Computed values

Ba6 Mn5 O16 (#64) / r²SCAN+U / conventional cell volume 1511 Å³ / number of atoms in the cell 108
Hf3 Ni6 Pt6 Ti1 (#42) / DFT (PBEsol) / conventional cell volume 889.7 Å³ / number of formula units Z 4
CdSb (Pbca) / MACE-MPA-0+D3(BJ) (machine-learned potential) / conventional cell volume (16 atoms) 460.5 Å³
Ni5Mn2O8 (Immm) / r²SCAN+U / conventional cell volume 297.3 Å³ / number of formula units Z 2
Co1 O6 Sr2 Ta1 (#190) / r2SCAN meta-GGA / conventional cell volume (40 atoms) 486.4 Å³
Hg2 K1 La1 Se4 (#164) / r²SCAN+rVV10 / conventional cell volume (8 atoms) 243.5 Å³ / volume per atom 30.44 Å³
Cr1 Rb2 Sn1 Te4 (#23) / r2SCAN meta-GGA / conventional cell volume (Z = 2) 590.6 Å³
L12 FeNi₃ / MACE-MPA-0 (machine-learned potential) / conventional cell volume (4 atoms) 44.64 Å³ / volume per atom 11.16 Å³
Ga1 Mo2 (#194) / r2SCAN meta-GGA / conventional cell volume (Z = 2) 91.15 Å³
Gd1 Tl1 (#123) / r2SCAN meta-GGA / conventional cell volume 54.84 Å³ / number of atoms in the cell 2
ordered CoGa₀.₅Al₀.₅ (#123) / r2SCAN meta-GGA / conventional cell volume 45.44 Å³ / number of atoms in the cell 4 / volume per atom 11.36 Å³
Cd1 Pt5 Sb1 (#123) / r²SCAN+D3(BJ)-ATM / conventional cell volume (7 atoms) 121.1 Å³